Calculated properties

Within r2SCAN+rVV10, a (210)-oriented orthorhombic LiSrAs surface in Pnma is found to have a surface energy γ of 0.83 J m-2.
Cs2MgSn in Cmcm was studied in r2SCAN meta-GGA, where its work of adhesion W_ad on Mg(0001) (r2SCAN) equals 0.22 J m-2, its interface energy γ_int with the (0001) face of magnesium from r²SCAN equals 0.57 J m-2 and its r2SCAN wetting ratio with Mg(0001) equals 0.179.
Within r2SCAN meta-GGA, monoclinic Y4Ni3C5 in C2/m is found to have a nearest-neighbour spacing d(C–C) of 1.35 Å, a NN Ni–C separation of 1.83 Å and a NN Y–C separation of 2.34 Å.
Within HSE06 hybrid DFT, Li2ZnBr4 in Pnma is found to have a theoretical direct band gap of 5.15 eV, a theoretical E_g (with SOC) of 4.98 eV and a theoretical direct gap E_g,dir with spin-orbit coupling included of 4.98 eV.
Within r2SCAN meta-GGA, NdAlO3 in R-3c is found to have an electron occupation of the 5d subshell per neodymium atom of 1.2, a centre of gravity of the occupied Nd 5d states with respect to the top of the valence band of -2.60 eV, an electron occupation of the 3p subshell per aluminum atom of 0.6, a centre of gravity of the occupied Al 3p states with respect to the top of the valence band of -3.90 eV, an electron occupation of the 2p subshell per oxygen atom of 5.0 and a centre of gravity of the occupied O 2p states with respect to the top of the valence band of -2.18 eV.
CaNb2O3(PO4)2 in C2/c (at 600 K) was studied in r2SCAN meta-GGA, where its single-grain lattice thermal conductivity κ_l (a axis, 100 nm grain) equals 2.1 W/m-K, its intragranular κ_lat along the b axis (grain size 100 nm) equals 1.5 W/m-K and its κ_L ∥ c (within one 100 nm grain) equals 1.9 W/m-K.
orthorhombic LaCoSn4 in Cmcm was studied in r2SCAN meta-GGA, where its heat of formation equals -0.32 eV/atom.
Within DFT (PBEsol), a (110)-oriented tetragonal Ti4FePd3 surface in P4/mmm (8.0 Å film) is found to have a work function Φ of 4.19 eV.